Computed values

## Mg3SSe2 [Immm]
MS0 results
cell volume (12 atoms): 233.3 Å³

## hexagonal Ba2Mg6Au3 [#189]
r2SCAN results
cell volume: 293.0 Å³
number of formula units Z: 1

## monoclinic RaCd18Zn17Se35S [#8]
HSEsol results
cell volume (144 atoms): 3662 Å³

## tetragonal Cu3MgO4 [#84]
r2SCAN+U results
cell volume (16 atoms): 161.3 Å³
volume per atom: 10.08 Å³

## Ba3Hf2O7 [I4/mmm]
revPBE0 results
cell volume: 384.5 Å³
number of atoms in the cell: 24

## tetragonal Ti7Au [#123]
r2SCAN results
cell volume (8 atoms): 137.0 Å³

## LaAg8Te6 [R-3]
r2SCAN+rVV10 results
cell volume (hexagonal axes, 45 atoms): 1179 Å³

## tetragonal Li2PbGeS4 [#113]
r2SCAN results
cell volume: 357.3 Å³
number of formula units Z: 2
volume per atom: 22.33 Å³

## monoclinic Cs2HfF4Br2 [#12]
TM results
remark: doubtful: it relaxed to a cell whose proportions differ from the given one's by over 8%
cell volume: 460.4 Å³
number of formula units Z: 2

## HT-clinoenstatite magnesium metasilicate
PBE results
cell volume: 419.0 Å³
number of atoms in the cell: 40
volume per atom: 10.47 Å³

## rhombohedral LiPt2In3 [#160]
PBE results
cell volume (hexagonal axes): 392.3 Å³
number of formula units Z: 3

## Ti2InGa [P4/mmm]
TPSS results
cell volume: 68.15 Å³
number of formula units Z: 1
volume per atom: 17.04 Å³

## orthorhombic Ga3P2As [#20]
PBE results
cell volume: 522.0 Å³
number of formula units Z: 4
volume per atom: 21.75 Å³

## YNiSn2 [Cmcm]
PBEsol results
cell volume (16 atoms): 342.1 Å³

## TiAl3-type VPd3
PBEsol results
remark: not the ground state
cell volume (Z = 2): 112.1 Å³

## monoclinic La5Re2O12 [#12]
r2SCAN results
cell volume: 576.5 Å³
number of formula units Z: 2
volume per atom: 15.17 Å³